Computed values

According to MACE-MPA-0 (machine-learned potential), MoRuCu (I4mm, no. 107) has a volume of the conventional unit cell of 82.64 Å³ and a number of atoms in the cell of 6.
According to DFT-r2SCAN, Sc35IrSb18P18 (P3m1, no. 156) has a volume of the conventional unit cell (72 atoms) of 1568 Å³.